- rhombohedral CeAg₃Br₈ (R-3m): r2SCAN+rVV10 closest Ag–Br contact distance 2.69 Å, closest Ce–Br contact distance 2.80 Å
- Pd2TiSn (P4/mmm): r²SCAN first-neighbor distance r(Pd–Pd) 2.68 Å, closest Pd–Ti contact distance 2.73 Å, closest Pd–Sn contact distance 2.90 Å
- tetragonal ScZn₂Al₂ (I4/mmm): r²SCAN first-neighbor distance r(Zn–Zn) 2.31 Å, closest Zn–Al contact distance 2.53 Å, closest Sc–Zn contact distance 3.01 Å
- monoclinic Fr₃InS₃ (C2/m): r2SCAN+rVV10 closest In–S contact distance 2.43 Å, closest Fr–S contact distance 3.44 Å
- orthorhombic LiAuS (Fddd): r²SCAN closest Au–S contact distance 2.32 Å, closest Li–S contact distance 2.54 Å
- tetragonal Au₄Si (I-42m): r²SCAN closest Au–Si contact distance 2.49 Å
- monoclinic copper metavanadate (C2/c): r²SCAN closest V–O contact distance 1.66 Å, closest Cu–O contact distance 1.92 Å
- rhombohedral Na₄CoIr₃S₈ (R-3m): r²SCAN closest Co–S contact distance 2.33 Å, closest Ir–S contact distance 2.39 Å, closest Na–S contact distance 2.83 Å